DFT results

r²SCAN gives the 121Sb Mössbauer spectrum of PdSb2 (Pa-3) a Sb IS vs. InSb of -1.13 mm/s, a signed quadrupole coupling constant (QCC) of Sb of -2.16 mm/s, a principal EFG component V_zz at the Sb site of 4.93 ×10²¹ V/m² and an asymmetry parameter η of the Sb EFG tensor of 0.00.